## C10H20N2O8 (Pc, monoclinic)
r²SCAN+rVV10 results
average Bader charge of C: 0.67 e
average Bader charge of H: 0.28 e
average Bader charge of O: -1.25 e
average Bader charge of N: -1.14 e